## InY6Se5 in #12
r²SCAN+rVV10 results
remark: metallic, and in good metals electrons carry most of the heat
K/G: 1.71
longitudinal elastic wave velocity (v_l): 4.83 km/s
speed of sound (transverse waves): 2.77 km/s
mean sound velocity v_m: 3.07 km/s
characteristic Debye temperature Θ: 314 K
κ_min: 0.68 W/mK

## Al2MgSc in #63
DFT (r2SCAN) results
number of electrons in occupied 3d states per Sc atom: 2.2
barycentre of the filled part of the Sc 3d band referenced to the Fermi energy: -1.61 eV
number of electrons in occupied 3p states per Al atom: 2.6
barycentre of the filled part of the Al 3p band referenced to the Fermi energy: -2.84 eV

## HgCu2O4 in #88
r²SCAN+SOC results
remark: The undoped crystal's own electrons and holes change the coefficient by 10 μV/K or more up to 10²⁰ per cm³ at 600 K and up to 10²¹ at 900 K, and the second set's often at heavier doping and lower temperature too. Those values, of which some even have their sign reversed, hang on the gap, and on giving electrons and holes the same relaxation time. r2SCAN usually makes a gap too narrow. HSE06 gives these bands a gap of 1.58 eV
thermoelectric power of the undoped crystal at 300 K: -425 uV/K
thermoelectric power of the undoped crystal at 600 K: -289 uV/K
thermoelectric power of the undoped crystal at 900 K: -228 uV/K

## Al4W2Sc in #139
Eliashberg theory (on r²SCAN's linear response, with PBEsol's spin-orbit correction) results
γ (r2SCAN, with SOC correction if any): 7.85 mJ/(mol K²)
r2SCAN superconducting critical temperature from the anisotropic Eliashberg equations with any spin–orbit coupling (SOC) correction applied: 0.0 K
EPC constant λ (r2SCAN, SOC-corrected where applicable): 0.25
isotropic Eliashberg T_c (r2SCAN, SOC-corrected where applicable): 0.0 K
electron–phonon coupling constant times mean square phonon energy: 162.2 meV²
r2SCAN logarithmically averaged phonon energy ħω_log, with the spin-orbit coupling correction if any: 20.5 meV

## CaAl9TiO18B in #176
DFT (r2SCAN) results
total magnetic moment per atom: 0.00 μB/atom

## Ga3In2P4Sb in #160, +1.6% biaxial strain in the (0001) plane, other dimensions held
PBE0 results
theoretical lowest direct band-gap energy E_dir: 0.915 eV
energy relative to the unstrained structure: 6.481 meV per atom
average in-plane stress (tensile positive): 2.615 GPa

## KNbO3/NaNbO3 heterojunction (substrate: KNbO3(001))
a dielectric-dependent hybrid+SOC results
barrier height for holes going from KNbO3 to NaNbO3: -0.015 eV
theoretical band gap E_g of KNbO3: 2.889 eV
theoretical band gap E_g of NaNbO3: 3.134 eV

## GaCuGe2P4 in #111
r²SCAN+rVV10 results
density: 4.35 g cm⁻³
E_coh: 3.91 eV atom⁻¹

## CoAs2F12 in #2
r²SCAN+U+rVV10 results
modulus of rigidity: 18.9 GPa
modulus of elasticity: 46.5 GPa
Poisson's ratio (μ): 0.23
density: 4.11 g cm⁻³
B: 27.3 GPa
A^U: 0.63

## Co2ZnAgF8 in #65
hybrid DFT (HSE06) results
theoretical smallest direct band-gap energy E_g,dir: 1.25 eV

## In3AgAu3Sb2 in #119
PET-OMAD-S (machine-learned potential) results
enthalpy of formation: -0.10 eV atom⁻¹

## TcLaBaN4 in #11
DFT (r2SCAN) results
barium electric field gradient (V_zz): -6.95 ×10²¹ V/m²
EFG asymmetry parameter η at the Ba site: 0.35
Ba quadrupolar coupling constant C_Q (absolute value): 39.7 MHz
highest-frequency Ba NQR line: 20.2 MHz
lanthanum electric field gradient (V_zz): 11.7 ×10²¹ V/m²
EFG asymmetry parameter η at the La site: 0.69

## Ti2PbO6 in #12
r²SCAN shifted to the HSE06 gap results
theoretical optical absorption onset relative to E_g: 0.46 eV
direct optical absorption onset E_onset at 10 μm⁻¹: 2.86 eV
α_dir(589 nm): 0.00 per μm
ideal solar conversion efficiency of a 0.5 micron thick PV cell without phonon-assisted absorption: 7.9 %

## ZnK2SiSe4 in #70, at 300 K
r²SCAN+rVV10 results
lattice thermal conductivity along the a axis within a single 100 nm grain: 0.97 W/mK
κ_L along b in a single 100 nm grain: 0.32 W/mK
κ_L along c in a single 100 nm grain: 0.36 W/mK

## KAg2Br3 in Pmmn
hybrid DFT (HSE06) results
theoretical smallest direct band-gap energy E_g,dir: 3.39 eV
theoretical band gap in the presence of spin-orbit coupling: 2.89 eV

## AgTe3I in #53
r²SCAN+rVV10 results
effective electron mass in the c direction: 0.29 m_e
electron m* (∥ b): 0.66 m_e
m_e* along a: 2.2 m_e